Computed values

NaAlTe2 (I4/mcm) was studied in r²SCAN+rVV10, where its vibrational free energy F_vib at T = 50 K equals 25 meV per atom, its vibrational free energy F_vib at T = 100 K equals 18 meV per atom, its vibrational free energy F_vib at T = 200 K equals -9 meV per atom, its vibrational free energy F_vib at T = 298 K equals -46 meV per atom, its vibrational free energy F_vib at T = 600 K equals -205 meV per atom and its vibrational free energy F_vib at T = 1000 K equals -475 meV per atom.
Pd2In2O7 (Fd-3m) was studied in DFT-r2SCAN, where its vibrational free energy F_vib at T = 50 K equals 71 meV per atom, its vibrational free energy F_vib at T = 100 K equals 70 meV per atom, its vibrational free energy F_vib at T = 200 K equals 62 meV per atom, its vibrational free energy F_vib at T = 298 K equals 48 meV per atom, its vibrational free energy F_vib at T = 600 K equals -32 meV per atom and its vibrational free energy F_vib at T = 1000 K equals -193 meV per atom.
AgZnCr4S8 (F-43m) was studied in DFT-r2SCAN, where its vibrational free energy F_vib at T = 50 K equals 42 meV per atom, its vibrational free energy F_vib at T = 100 K equals 40 meV per atom, its vibrational free energy F_vib at T = 200 K equals 27 meV per atom, its vibrational free energy F_vib at T = 298 K equals 4 meV per atom, its vibrational free energy F_vib at T = 600 K equals -107 meV per atom and its vibrational free energy F_vib at T = 1000 K equals -313 meV per atom.
Within r²SCAN+U, NiGa(BO3)2 (P-1) is found to have a vibrational free energy F_vib at T = 50 K of 103 meV per atom, a vibrational free energy F_vib at T = 100 K of 102 meV per atom, a vibrational free energy F_vib at T = 200 K of 98 meV per atom, a vibrational free energy F_vib at T = 298 K of 88 meV per atom, a vibrational free energy F_vib at T = 600 K of 28 meV per atom and a vibrational free energy F_vib at T = 1000 K of -102 meV per atom.